Calculated properties

Q: What does r2SCAN with HSE06 band edges give for interstitial Ge in Li4GeO4 [Cmcm] (in the growth that favours it most)?
A: The formation energy E_f of the defect with charge -2 for a Fermi level at the top of the valence band is 16.23 eV and the formation energy E_f of the defect with charge -3 for a Fermi level at the top of the valence band is 22.81 eV.

Q: What does r2SCAN with HSE06 band edges give for interstitial F in SrYF5 [C2/c] (in the growth that favours it most)?
A: The formation energy E_f of the defect with charge +1 for a Fermi level at the top of the valence band is 1.07 eV, the formation energy E_f of the defect with charge 0 for a Fermi level at the top of the valence band is 2.13 eV and the formation energy E_f of the defect with charge -1 for a Fermi level at the top of the valence band is 4.23 eV.